First-principles data

AgBa (#62) by r²SCAN -> 5p-projected electron count per Ba site in the occupied bands 6.0, DOS-weighted average of E − E<sub>F</sub> over occupied Ba 5p states -14.48 eV, 4d-projected electron count per Ag site in the occupied bands 9.9, DOS-weighted average of E − E<sub>F</sub> over occupied Ag 4d states -4.94 eV
AlZnCr<sub>4</sub>C<sub>2</sub> (#187) by r²SCAN -> 2p-projected electron count per C site in the occupied bands 3.2, DOS-weighted average of E − E<sub>F</sub> over occupied C 2p states -4.94 eV